Q: What does rVV10 give for Sn2MoS3Te3 in P3m1?
A: The ΔEf is -0.21 eV atom⁻¹.

Task: estimate the DFT-PBEsol result for Ti2FePt in #123.
Answer: bulk modulus K 210 GPa